Computed values

VTiLiO₄ in #74 by r2SCAN → unit cell volume (28 atoms) 287.6 Å³, volume per atom 10.27 Å³
Ba2NbSnO6 in P4/mmm by PBEsol → unit-cell volume (10 atoms) 143.1 Å³, volume per atom 14.31 Å³
A15 Nb₃Si in #223 by r2SCAN → unit cell volume (Z = 2) 132.5 Å³, volume per atom 16.56 Å³
Nb2Mn21C6 in Fm-3m by r2SCAN → cell volume V (116 atoms) 1262 Å³
Ca2AlBiO6 in P21/c by MACE-MPA-0+D3(BJ) (machine-learned potential) → unit cell volume (20 atoms) 239.2 Å³, volume per atom 11.96 Å³
Ir2MnAl in P4/mmm by BLYP → unit cell volume 58.48 Å³, number of formula units Z 1
CoAuGeSi in Pmn21 by MACE-MPA-0 (machine-learned potential) → unit cell volume (8 atoms) 120.3 Å³
GaZn₂AgSe₄ in #121 by HSE06+D3 → unit cell volume (Z = 2) 368.6 Å³
Ir₃Mo in #194 by r2SCAN → unit cell volume 115.0 Å³, number of atoms in the cell 8, volume per atom 14.38 Å³
TiHf₃CN₃ in #156 by PET-OMat-S (machine-learned potential) → unit cell volume (8 atoms) 91.57 Å³
Ca₃MnZr₄As₈O₃₂ in #121 by B3LYP → unit cell volume 1200 Å³, number of atoms in the cell 96
GaNi₅Te₂ in #139 by r2SCAN → conventional cell volume 269.3 Å³, number of atoms in the cell 16